DFT results

Calculations on Na2SrPbBr6 (space group R3) with PET-OMAD-S (machine-learned potential) yield a unit cell volume (hexagonal axes, Z = 3) of 988.3 Å³. Calculations on Th3Si2 (space group P4/mbm) with PBE0 yield a unit cell volume (10 atoms) of 256.1 Å³ and a volume per atom of 25.61 Å³. With r²SCAN, we obtain for MnTiCl6 (space group R-3) a volume of the conventional unit cell (hexagonal axes, Z = 3) of 543.2 Å³ and a volume per atom of 22.63 Å³. With r2SCAN+U, we obtain for FeInMoO6 (space group P21) a volume of the unit cell of 465.8 Å³ and a number of formula units Z of 4. Calculations on Zr2Au4Cd3 (space group P-3m1) with r²SCAN yield a unit cell volume (Z = 1) of 174.3 Å³ and a volume per atom of 19.37 Å³. Calculations on CaB2Se4 (space group Cccm) with HSE yield a unit-cell volume of 591.5 Å³, a number of formula units Z of 4 and a volume per atom of 21.13 Å³. With GGA-PBE, we obtain for LiRh6Ga (space group Cmmm) a conventional cell volume (16 atoms) of 220.5 Å³. With r2SCAN+D4, we obtain for 1T-SiTe2 (space group P-3m1) a unit cell volume (Z = 1) of 84.30 Å³ and a volume per atom of 28.10 Å³. Calculations on NdZnSbO (space group P4/nmm) with HSE yield a unit-cell volume (Z = 2) of 167.0 Å³ and a volume per atom of 20.88 Å³. Calculations on As2S3 (space group R3c) with vdW-DF-cx yield a unit cell volume (hexagonal axes, Z = 6) of 736.8 Å³ and a volume per atom of 24.56 Å³. With optB88-vdW, we obtain for WAlC2 (space group P3m1) a cell volume V of 50.97 Å³, a number of atoms in the cell of 4 and a volume per atom of 12.74 Å³. With GGA-PBE, we obtain for LiCrSi2O6 pyroxene (space group C2/c) a unit-cell volume of 420.0 Å³ and a number of atoms in the cell of 40.